According to SevenNet-l3i5 (machine-learned potential), Cr4CoRh [No. 216] has a conventional cell volume of 297.6 Å³ and a number of formula units Z of 4. According to r2SCAN, VN [No. 194] has a conventional cell volume (4 atoms) of 35.28 Å³. According to PBEsol, Y5Sc3In4N12 [No. 119] has a conventional cell volume of 625.4 Å³ and a number of formula units Z of 2. At the r²SCAN+rVV10 level, RbTlAu2I4 [I222] shows a conventional cell volume of 608.6 Å³ and a number of atoms in the cell of 16.